Calculated properties

crystal & space group & system & functional & remark & result \\
\hline
ordered In$_{0.5}$Ga$_{0.5}$S$_{0.5}$Se$_{0.5}$ & P3m1 & (0001) plane strained biaxially by -1.5% & rev-vdW-DF2 & - & strain energy 3.494 meV/atom; average in-plane stress (tensile positive) -1.375 GPa \\
YPd5Al4 & P4/mmm & +1.5% uniaxial strain along [100], other dimensions held & PBEsol & doubtful: the k-mesh, or the interpolation on it, may be too coarse & strain energy 2.058 meV/atom; axial stress under uniaxial loading (tensile positive) 2.751 GPa \\